Q: What does r2SCAN meta-GGA give for La8FeNi2 (C2/m)?
A: The elastic stiffness C46 is 0.5 GPa.

Task: estimate the r2SCAN meta-GGA result for Ca5Ir (Pnma).
Answer: elastic stiffness C11 49.0 GPa, elastic stiffness C12 18.8 GPa, elastic stiffness C13 20.3 GPa, elastic stiffness C22 42.6 GPa, elastic stiffness C23 10.3 GPa and elastic stiffness C33 41.5 GPa

Task: estimate the r2SCAN meta-GGA result for Mg9Si5 (R-3c).
Answer: elastic stiffness C11 139 GPa, elastic stiffness C12 31.6 GPa, elastic stiffness C13 19.5 GPa, elastic stiffness C33 140 GPa, elastic stiffness C44 28.4 GPa and elastic stiffness C14 3.0 GPa

Task: estimate the r2SCAN+rVV10 result for Cs2Gd6N2Te7 (C2/m).
Answer: elastic stiffness C46 0.7 GPa

Task: estimate the r2SCAN+U result for perovskite HoCrO3.
Answer: elastic stiffness C11 362 GPa, elastic stiffness C12 139 GPa, elastic stiffness C13 172 GPa, elastic stiffness C22 355 GPa, elastic stiffness C23 125 GPa and elastic stiffness C33 328 GPa

Task: estimate the r2SCAN meta-GGA result for Ti4ZnAl5 (P4/m).
Answer: elastic stiffness C11 217 GPa, elastic stiffness C12 63.9 GPa, elastic stiffness C13 80.0 GPa, elastic stiffness C33 183 GPa, elastic stiffness C44 118 GPa and elastic stiffness C66 77.3 GPa

Task: estimate the r2SCAN meta-GGA result for CsTl3(SeO3)2 (P-3).
Answer: elastic stiffness C15 -1.7 GPa

Task: estimate the r2SCAN meta-GGA result for La3CrN5 (I4/mcm).
Answer: elastic stiffness C11 213 GPa, elastic stiffness C12 87.4 GPa, elastic stiffness C13 106 GPa, elastic stiffness C33 254 GPa, elastic stiffness C44 89.8 GPa and elastic stiffness C66 64.3 GPa

Task: estimate the r2SCAN meta-GGA result for La2PdInO6 (P2_1/c).
Answer: elastic stiffness C11 217 GPa, elastic stiffness C12 133 GPa, elastic stiffness C13 119 GPa, elastic stiffness C22 210 GPa, elastic stiffness C23 115 GPa and elastic stiffness C33 239 GPa

Q: What does r2SCAN meta-GGA give for TiTa2Pt (P4_2/mmc)?
A: The elastic stiffness C11 is 447 GPa, the elastic stiffness C12 is 111 GPa, the elastic stiffness C13 is 111 GPa, the elastic stiffness C33 is 425 GPa, the elastic stiffness C44 is 92.5 GPa and the elastic stiffness C66 is 95.4 GPa.

Q: What does r2SCAN+rVV10 give for C6H11NO2 (P-1)?
A: The elastic stiffness C45 is -3.5 GPa, the elastic stiffness C46 is 0.3 GPa and the elastic stiffness C56 is -1.7 GPa.

Task: estimate the r2SCAN+U+rVV10 result for Cs3Cr2I9 (P6_3/mmc).
Answer: elastic stiffness C11 27.2 GPa, elastic stiffness C12 9.5 GPa, elastic stiffness C13 5.8 GPa, elastic stiffness C33 26.5 GPa and elastic stiffness C44 4.5 GPa

Task: estimate the r2SCAN+U result for CrRhO4 (Cmmm).
Answer: elastic stiffness C44 149 GPa, elastic stiffness C55 104 GPa and elastic stiffness C66 30.2 GPa

Task: estimate the r2SCAN+rVV10 result for Tl3TaSe4 (I-43m).
Answer: elastic stiffness C11 51.4 GPa, elastic stiffness C12 13.1 GPa and elastic stiffness C44 3.7 GPa

Task: estimate the r2SCAN meta-GGA result for La2Cu2O2SeS (P4mm).
Answer: elastic stiffness C11 175 GPa, elastic stiffness C12 47.4 GPa, elastic stiffness C13 58.7 GPa, elastic stiffness C33 108 GPa, elastic stiffness C44 32.8 GPa and elastic stiffness C66 44.1 GPa

Task: estimate the r2SCAN meta-GGA result for Mn6Ga5Al (Cmmm).
Answer: elastic stiffness C44 89.9 GPa, elastic stiffness C55 90.4 GPa and elastic stiffness C66 74.6 GPa

Q: What does r2SCAN meta-GGA give for KC3O4N3 (C2/m)?
A: The elastic stiffness C46 is -2.0 GPa.

Task: estimate the r2SCAN meta-GGA result for YCoIr2Ga4 (R-3m).
Answer: elastic stiffness C11 258 GPa, elastic stiffness C12 124 GPa, elastic stiffness C13 80.1 GPa, elastic stiffness C33 164 GPa, elastic stiffness C44 58.3 GPa and elastic stiffness C14 -37.2 GPa

Q: What does r2SCAN meta-GGA give for Sc6Co16Si7 (Fm-3m)?
A: The elastic stiffness C11 is 307 GPa, the elastic stiffness C12 is 88.3 GPa and the elastic stiffness C44 is 88.1 GPa.

Task: estimate the r2SCAN+rVV10 result for NaPbAs (P6_3mc).
Answer: elastic stiffness C11 59.4 GPa, elastic stiffness C12 15.5 GPa, elastic stiffness C13 20.9 GPa, elastic stiffness C33 23.8 GPa and elastic stiffness C44 15.1 GPa

Q: What does r2SCAN meta-GGA give for Nb10Ge6S (P-31m)?
A: The elastic stiffness C11 is 342 GPa, the elastic stiffness C12 is 132 GPa, the elastic stiffness C13 is 112 GPa, the elastic stiffness C33 is 331 GPa, the elastic stiffness C44 is 95.6 GPa and the elastic stiffness C15 is 8.5 GPa.

Q: What does r2SCAN meta-GGA give for PdAuZn (Cm)?
A: The elastic stiffness C46 is -2.6 GPa.

Q: What does r2SCAN meta-GGA give for La3Cu2In3 (C2/m)?
A: The elastic stiffness C44 is 31.5 GPa, the elastic stiffness C55 is 15.7 GPa, the elastic stiffness C66 is 31.5 GPa, the elastic stiffness C15 is 6.7 GPa, the elastic stiffness C25 is 3.2 GPa and the elastic stiffness C35 is -13.8 GPa.

Q: What does r2SCAN+rVV10 give for Y4GeTe2Se (P2/m)?
A: The elastic stiffness C44 is 60.5 GPa, the elastic stiffness C55 is 59.3 GPa, the elastic stiffness C66 is 46.4 GPa, the elastic stiffness C15 is -21.4 GPa, the elastic stiffness C25 is 21.8 GPa and the elastic stiffness C35 is 0.4 GPa.